Computed values

Task: estimate the r²SCAN + SOC result for ZnGaAsS (R3m).
Answer: thermopower S (undoped, a direction, 900 K) -235 μV K⁻¹ and Seebeck tensor component S_cc at 900 K without doping -802 μV K⁻¹

Task: estimate the r²SCAN + SOC result for Ag4Hg3Sn2Se9 (P1) (remark: The undoped crystal's own electrons and holes change the coefficient by 10 μV/K or more up to 10¹⁸ per cm³ at 600 K and up to 10¹⁹ at 900 K, and the second set's often at heavier doping and lower temperature too. Those values, of which some even have their sign reversed, hang on the gap, and on giving electrons and holes the same relaxation time. r2SCAN usually makes a gap too narrow. HSE06 gives these bands a gap of 0.95 eV).
Answer: intrinsic Seebeck coefficient along the direction of highest electrical conductivity at 300 K -385 μV K⁻¹, intrinsic Seebeck coefficient along the direction of highest electrical conductivity at 600 K -266 μV K⁻¹, intrinsic Seebeck coefficient along the direction of highest electrical conductivity at 900 K -210 μV K⁻¹, Seebeck coefficient α without doping (second most conductive axis, T = 300 K) -826 μV K⁻¹, Seebeck coefficient α without doping (second most conductive axis, T = 600 K) -426 μV K⁻¹ and Seebeck coefficient α without doping (second most conductive axis, T = 900 K) -283 μV K⁻¹

Task: estimate the r²SCAN + SOC result for Ba3SiO (Imma) (remark: The undoped crystal's own electrons and holes change the coefficient by 10 μV/K or more up to 10¹⁸ per cm³ at 300 K, up to 10¹⁹ at 600 K and up to 10²⁰ at 900 K, and the second set's often at heavier doping and lower temperature too. Those values hang on the gap, and on giving electrons and holes the same relaxation time. r2SCAN usually makes a gap too narrow. HSE06 gives these bands a gap of 0.34 eV).
Answer: Seebeck coefficient at zero doping and T = 300 K 32 μV K⁻¹, Seebeck coefficient at zero doping and T = 600 K 6 μV K⁻¹ and Seebeck coefficient at zero doping and T = 900 K -3 μV K⁻¹

Q: What does r²SCAN + SOC give for ottemannite Sn2S3 (remark: The undoped crystal's own electrons and holes change the coefficient by 10 μV/K or more up to 10¹⁹ per cm³ at 900 K, and the second set's often at heavier doping and lower temperature too. Those values hang on the gap, and on giving electrons and holes the same relaxation time. r2SCAN usually makes a gap too narrow. HSE06 gives these bands a gap of 1.23 eV)?
A: The thermopower S (undoped, a direction, 600 K) is 424 μV K⁻¹, the thermopower S (undoped, a direction, 900 K) is 292 μV K⁻¹, the undoped thermopower at 600 K with ∇T along b is -295 μV K⁻¹, the undoped thermopower at 900 K with ∇T along b is -200 μV K⁻¹, the Seebeck tensor component S_cc at 600 K without doping is -636 μV K⁻¹ and the Seebeck tensor component S_cc at 900 K without doping is -471 μV K⁻¹.

Q: What does r²SCAN + SOC give for C2H6Ag2N12 (C2/c) (remark: The undoped crystal's own electrons and holes change the coefficient by 10 μV/K or more up to 10¹⁸ per cm³ at 600 K and up to 10¹⁹ at 900 K, and the second set's often at heavier doping and lower temperature too. Those values hang on the gap, and on giving electrons and holes the same relaxation time. r2SCAN usually makes a gap too narrow. HSE06 gives these bands a gap of 1.70 eV)?
A: The Seebeck coefficient at zero doping and T = 600 K is 584 μV K⁻¹ and the Seebeck coefficient at zero doping and T = 900 K is 430 μV K⁻¹.

Task: estimate the r²SCAN + SOC result for Ba4In6O13 (Iba2) (remark: The undoped crystal's own electrons and holes change the coefficient by 10 μV/K or more up to 10¹⁸ per cm³ at 900 K, and the second set's often at heavier doping and lower temperature too. Those values hang on the gap, and on giving electrons and holes the same relaxation time. r2SCAN usually makes a gap too narrow. HSE06 gives these bands a gap of 1.65 eV).
Answer: Seebeck coefficient at zero doping and T = 600 K -287 μV K⁻¹ and Seebeck coefficient at zero doping and T = 900 K -195 μV K⁻¹

Task: estimate the HSE06 + SOC result for ZnIn4P4S (R3m).
Answer: thermopower S (undoped, a direction, 900 K) -430 μV K⁻¹ and Seebeck tensor component S_cc at 900 K without doping -833 μV K⁻¹

Q: What does HSE06 + SOC give for CuRhS2 (R-3m)?
A: The thermopower S (undoped, a direction, 900 K) is -664 μV K⁻¹ and the Seebeck tensor component S_cc at 900 K without doping is -388 μV K⁻¹.

Task: estimate the r²SCAN + SOC result for 4H-SnSe2 (P6_3mc) (remark: The undoped crystal's own electrons and holes change the coefficient by 10 μV/K or more up to 10¹⁸ per cm³ at 600 K and up to 10¹⁹ at 900 K, and the second set's often at heavier doping and lower temperature too. Those values, of which some even have their sign reversed, hang on the gap, and on giving electrons and holes the same relaxation time. r2SCAN usually makes a gap too narrow. HSE06 gives these bands a gap of 1.03 eV).
Answer: Seebeck coefficient at zero doping and T = 600 K -437 μV K⁻¹ and Seebeck coefficient at zero doping and T = 900 K -323 μV K⁻¹

Task: estimate the r²SCAN + SOC result for BaIn2 (Imma) (remark: The undoped crystal's own electrons and holes change the coefficient by 10 μV/K or more up to 10²¹ per cm³ at 300 K, up to 10²¹ at 600 K and up to 10²¹ at 900 K, and the second set's often at heavier doping and lower temperature too. Those values hang on the overlap, and on giving electrons and holes the same relaxation time. r2SCAN can close a real gap. HSE06 gives these bands no gap).
Answer: thermopower S (undoped, a direction, 300 K) -10 μV K⁻¹, thermopower S (undoped, a direction, 600 K) -15 μV K⁻¹, thermopower S (undoped, a direction, 900 K) -16 μV K⁻¹, undoped thermopower at 300 K with ∇T along b 6 μV K⁻¹, undoped thermopower at 600 K with ∇T along b 11 μV K⁻¹ and undoped thermopower at 900 K with ∇T along b 13 μV K⁻¹

Q: What does HSE06 + SOC give for Cu2CdSnTe4 (I-42m)?
A: The Seebeck coefficient at zero doping and T = 300 K is -298 μV K⁻¹, the Seebeck coefficient at zero doping and T = 600 K is -172 μV K⁻¹ and the Seebeck coefficient at zero doping and T = 900 K is -108 μV K⁻¹.

Task: estimate the r²SCAN + SOC result for MgSiAsP (Cc).
Answer: intrinsic Seebeck coefficient along the direction of highest electrical conductivity at 900 K -316 μV K⁻¹, Seebeck coefficient α without doping (second most conductive axis, T = 900 K) -400 μV K⁻¹ and intrinsic Seebeck coefficient along the least conductive principal axis at 900 K -446 μV K⁻¹